{"compound": "MnSbS2Br", "space_group": "C2/m", "method": "r²SCAN+rVV10", "stiffness coefficient c11 [GPa]": 66.1, "stiffness coefficient c12 [GPa]": 34.0, "stiffness coefficient c13 [GPa]": 18.8, "stiffness coefficient c22 [GPa]": 98.9, "stiffness coefficient c23 [GPa]": 28.9, "stiffness coefficient c33 [GPa]": 65.0}
{"compound": "Zn2MnS3", "space_group": "Cc", "method": "r²SCAN", "stiffness coefficient c44 [GPa]": 24.4, "stiffness coefficient c55 [GPa]": 24.5, "stiffness coefficient c66 [GPa]": 31.6, "stiffness coefficient c15 [GPa]": 10.8, "stiffness coefficient c25 [GPa]": -9.8, "stiffness coefficient c35 [GPa]": 0.3}
{"compound": "MgCa2Sr8", "space_group": "C2/m", "method": "r²SCAN", "stiffness coefficient c11 [GPa]": 29.4, "stiffness coefficient c12 [GPa]": 4.5, "stiffness coefficient c13 [GPa]": 6.6, "stiffness coefficient c22 [GPa]": 26.6, "stiffness coefficient c23 [GPa]": 9.7, "stiffness coefficient c33 [GPa]": 22.0}
{"compound": "Ni2Ta9S6", "space_group": "P-62m", "method": "r²SCAN", "stiffness coefficient c11 [GPa]": 213, "stiffness coefficient c12 [GPa]": 103, "stiffness coefficient c13 [GPa]": 93.7, "stiffness coefficient c33 [GPa]": 265, "stiffness coefficient c44 [GPa]": 73.7}
{"compound": "Cd2SiAs4", "space_group": "Pnma", "method": "r²SCAN", "stiffness coefficient c11 [GPa]": 74.7, "stiffness coefficient c12 [GPa]": 22.5, "stiffness coefficient c13 [GPa]": 41.9, "stiffness coefficient c22 [GPa]": 102, "stiffness coefficient c23 [GPa]": 38.1, "stiffness coefficient c33 [GPa]": 92.6}
{"compound": "Bi2Ca2Ba2Se", "space_group": "I4/mmm", "method": "r²SCAN+rVV10", "stiffness coefficient c11 [GPa]": 84.8, "stiffness coefficient c12 [GPa]": 10.4, "stiffness coefficient c13 [GPa]": 10.0, "stiffness coefficient c33 [GPa]": 78.9, "stiffness coefficient c44 [GPa]": 13.7, "stiffness coefficient c66 [GPa]": 20.6}
{"compound": "Zn3Au3Ag2", "space_group": "Immm", "method": "r²SCAN", "stiffness coefficient c11 [GPa]": 132, "stiffness coefficient c12 [GPa]": 127, "stiffness coefficient c13 [GPa]": 119, "stiffness coefficient c22 [GPa]": 163, "stiffness coefficient c23 [GPa]": 95.9, "stiffness coefficient c33 [GPa]": 159}
{"compound": "La3Co2Ga3", "space_group": "C2/m", "method": "r²SCAN", "stiffness coefficient c44 [GPa]": 40.6, "stiffness coefficient c55 [GPa]": 11.0, "stiffness coefficient c66 [GPa]": 53.6, "stiffness coefficient c15 [GPa]": 9.0, "stiffness coefficient c25 [GPa]": -6.1, "stiffness coefficient c35 [GPa]": -5.6}
{"compound": "BaLaPd2In4", "space_group": "Amm2", "method": "r²SCAN", "stiffness coefficient c11 [GPa]": 82.4, "stiffness coefficient c12 [GPa]": 63.6, "stiffness coefficient c13 [GPa]": 35.8, "stiffness coefficient c22 [GPa]": 103, "stiffness coefficient c23 [GPa]": 53.3, "stiffness coefficient c33 [GPa]": 55.3}
{"compound": "YRu4B4", "space_group": "I41/acd", "method": "r²SCAN", "stiffness coefficient c11 [GPa]": 431, "stiffness coefficient c12 [GPa]": 158, "stiffness coefficient c13 [GPa]": 179, "stiffness coefficient c33 [GPa]": 420, "stiffness coefficient c44 [GPa]": 116, "stiffness coefficient c66 [GPa]": 94.5}
{"compound": "Sn3Sc10Te3", "space_group": "P-62m", "method": "r²SCAN", "stiffness coefficient c11 [GPa]": 145, "stiffness coefficient c12 [GPa]": 59.2, "stiffness coefficient c13 [GPa]": 30.2, "stiffness coefficient c33 [GPa]": 139, "stiffness coefficient c44 [GPa]": 39.4}
{"compound": "Pt2La3Ge4", "space_group": "C2/m", "method": "r²SCAN", "stiffness coefficient c46 [GPa]": -0.8}